Calculated properties

cubic double perovskite Sr₂AlNbO₆, temperature: 600 | DFT-r2SCAN | c-axis lattice thermal conductivity at 600 K from the Boltzmann transport equation with r2SCAN: 4.51 W/mK